Q: What does r2SCAN+rVV10 give for RbSrCl3 (Pnma, No. 62)?
A: The ratio of bulk modulus to shear modulus is 2.63, the longitudinal speed of sound is 3.46 km/s, the shear wave velocity is 1.74 km/s, the average acoustic velocity is 1.95 km/s, the T_Debye is 182 K and the κL,min is 0.38 W/m·K.

Q: What does r²SCAN give for MnTi4S8 (C2/m)?
A: The ratio of bulk modulus to shear modulus is 1.32, the longitudinal speed of sound is 5.55 km/s, the shear wave velocity is 3.41 km/s, the average acoustic velocity is 3.76 km/s, the T_Debye is 422 K and the κL,min is 0.98 W/m·K.

Task: estimate the r²SCAN result for Ni5Cu6 (C2/m, No. 12) (remark: metallic, and in good metals electrons carry most of the heat).
Answer: ratio of bulk modulus to shear modulus 2.48, longitudinal speed of sound 5.55 km/s, shear wave velocity 2.84 km/s, average acoustic velocity 3.18 km/s, T_Debye 426 K and κL,min 1.3 W/m·K

Q: What does r²SCAN give for CaSnIrO6 (P-31c, No. 163)?
A: The ratio of bulk modulus to shear modulus is 2.12, the longitudinal speed of sound is 5.27 km/s, the shear wave velocity is 2.84 km/s, the average acoustic velocity is 3.17 km/s, the T_Debye is 398 K and the κL,min is 1.1 W/m·K.

Q: What does r²SCAN give for NbCrB3 (Cmcm) (remark: metallic, and in good metals electrons carry most of the heat)?
A: The ratio of bulk modulus to shear modulus is 1.11, the longitudinal speed of sound is 9.20 km/s, the shear wave velocity is 5.88 km/s, the average acoustic velocity is 6.46 km/s, the T_Debye is 921 K and the κL,min is 2.7 W/m·K.

Q: What does r2SCAN+U give for ZnNiPt2O6 (Cmmm)?
A: The ratio of bulk modulus to shear modulus is 3.13, the longitudinal speed of sound is 5.83 km/s, the shear wave velocity is 2.76 km/s, the average acoustic velocity is 3.10 km/s, the T_Debye is 420 K and the κL,min is 1.3 W/m·K.

Task: estimate the r2SCAN+U result for V5W3O20 (P-1).
Answer: ratio of bulk modulus to shear modulus 2.31, longitudinal speed of sound 5.96 km/s, shear wave velocity 3.13 km/s, average acoustic velocity 3.50 km/s, T_Debye 447 K and κL,min 1.3 W/m·K

Q: What does r²SCAN give for Fe2Ni6Cu (C2/m) (remark: metallic, and in good metals electrons carry most of the heat)?
A: The ratio of bulk modulus to shear modulus is 2.29, the longitudinal speed of sound is 6.01 km/s, the shear wave velocity is 3.16 km/s, the average acoustic velocity is 3.53 km/s, the T_Debye is 474 K and the κL,min is 1.4 W/m·K.

Task: estimate the r²SCAN result for ZrWAl (Imma) (remark: metallic, and in good metals electrons carry most of the heat).
Answer: ratio of bulk modulus to shear modulus 1.90, longitudinal speed of sound 5.52 km/s, shear wave velocity 3.07 km/s, average acoustic velocity 3.42 km/s, T_Debye 389 K and κL,min 0.95 W/m·K

Task: estimate the r²SCAN result for TaNb6Pt (Amm2) (remark: metallic, and in good metals electrons carry most of the heat).
Answer: ratio of bulk modulus to shear modulus 2.98, longitudinal speed of sound 5.09 km/s, shear wave velocity 2.45 km/s, average acoustic velocity 2.76 km/s, T_Debye 316 K and κL,min 0.83 W/m·K

Q: What does r²SCAN give for MnPt3Cu (Cmcm, No. 63) (remark: metallic, and in good metals electrons carry most of the heat)?
A: The ratio of bulk modulus to shear modulus is 2.61, the longitudinal speed of sound is 4.38 km/s, the shear wave velocity is 2.21 km/s, the average acoustic velocity is 2.47 km/s, the T_Debye is 304 K and the κL,min is 0.83 W/m·K.

Q: What does r²SCAN give for Na3In3SnS8 (R-3m, No. 166)?
A: The ratio of bulk modulus to shear modulus is 1.60, the longitudinal speed of sound is 4.62 km/s, the shear wave velocity is 2.70 km/s, the average acoustic velocity is 2.99 km/s, the T_Debye is 316 K and the κL,min is 0.70 W/m·K.

Q: What does r²SCAN give for Ta2Ni3 (P4/nmm, No. 129) (remark: metallic, and in good metals electrons carry most of the heat)?
A: The ratio of bulk modulus to shear modulus is 2.56, the longitudinal speed of sound is 5.15 km/s, the shear wave velocity is 2.61 km/s, the average acoustic velocity is 2.93 km/s, the T_Debye is 367 K and the κL,min is 1.0 W/m·K.

Q: What does r²SCAN give for LaCdB5O10 (P21/c, No. 14)?
A: The ratio of bulk modulus to shear modulus is 2.33, the longitudinal speed of sound is 7.12 km/s, the shear wave velocity is 3.72 km/s, the average acoustic velocity is 4.16 km/s, the T_Debye is 578 K and the κL,min is 1.8 W/m·K.

Task: estimate the r²SCAN result for Pd3Au2Sn2 (C2/m) (remark: metallic, and in good metals electrons carry most of the heat).
Answer: ratio of bulk modulus to shear modulus 8.30, longitudinal speed of sound 3.28 km/s, shear wave velocity 1.06 km/s, average acoustic velocity 1.20 km/s, T_Debye 138 K and κL,min 0.45 W/m·K

Q: What does r2SCAN+U+rVV10 give for CoWTeO6 (P21212, No. 18)?
A: The ratio of bulk modulus to shear modulus is 2.16, the longitudinal speed of sound is 4.26 km/s, the shear wave velocity is 2.28 km/s, the average acoustic velocity is 2.55 km/s, the T_Debye is 324 K and the κL,min is 0.90 W/m·K.

Q: What does r²SCAN give for EuIrGe2 (Cmcm) (remark: metallic, and in good metals electrons carry most of the heat)?
A: The ratio of bulk modulus to shear modulus is 3.20, the longitudinal speed of sound is 3.77 km/s, the shear wave velocity is 1.77 km/s, the average acoustic velocity is 1.99 km/s, the T_Debye is 217 K and the κL,min is 0.54 W/m·K.

Task: estimate the r²SCAN result for La6In2C (Fm-3m) (remark: metallic, and in good metals electrons carry most of the heat).
Answer: ratio of bulk modulus to shear modulus 1.54, longitudinal speed of sound 3.42 km/s, shear wave velocity 2.02 km/s, average acoustic velocity 2.24 km/s, T_Debye 213 K and κL,min 0.42 W/m·K

Q: What does r²SCAN give for Rh2CuAl8 (C2/m, No. 12) (remark: metallic, and in good metals electrons carry most of the heat)?
A: The ratio of bulk modulus to shear modulus is 2.78, the longitudinal speed of sound is 6.27 km/s, the shear wave velocity is 3.09 km/s, the average acoustic velocity is 3.47 km/s, the T_Debye is 420 K and the κL,min is 1.1 W/m·K.

Q: What does r²SCAN give for Ti3FePd12 (P4/mmm, No. 123) (remark: metallic, and in good metals electrons carry most of the heat)?
A: The ratio of bulk modulus to shear modulus is 2.12, the longitudinal speed of sound is 5.50 km/s, the shear wave velocity is 2.96 km/s, the average acoustic velocity is 3.30 km/s, the T_Debye is 402 K and the κL,min is 1.1 W/m·K.

Task: estimate the r2SCAN+U result for SrNiCo2F8 (P2/m, No. 10).
Answer: ratio of bulk modulus to shear modulus 2.20, longitudinal speed of sound 4.85 km/s, shear wave velocity 2.58 km/s, average acoustic velocity 2.89 km/s, T_Debye 365 K and κL,min 1.0 W/m·K

Q: What does r²SCAN give for Y5Ir4Ge10 (P4/mbm, No. 127) (remark: metallic, and in good metals electrons carry most of the heat)?
A: The ratio of bulk modulus to shear modulus is 2.12, the longitudinal speed of sound is 4.82 km/s, the shear wave velocity is 2.60 km/s, the average acoustic velocity is 2.90 km/s, the T_Debye is 323 K and the κL,min is 0.78 W/m·K.

Task: estimate the r²SCAN result for SrPd2Si (Pmmn) (remark: metallic, and in good metals electrons carry most of the heat).
Answer: ratio of bulk modulus to shear modulus 3.51, longitudinal speed of sound 3.88 km/s, shear wave velocity 1.76 km/s, average acoustic velocity 1.99 km/s, T_Debye 214 K and κL,min 0.54 W/m·K

Task: estimate the r²SCAN result for Y2MgS4 (Cmc21, No. 36).
Answer: ratio of bulk modulus to shear modulus 2.00, longitudinal speed of sound 5.89 km/s, shear wave velocity 3.23 km/s, average acoustic velocity 3.60 km/s, T_Debye 384 K and κL,min 0.88 W/m·K